Calculated properties

GGA-PBE gives trigonal C1 O8 Si3 in P3 a unit cell volume (12 atoms) of 162.6 Å³.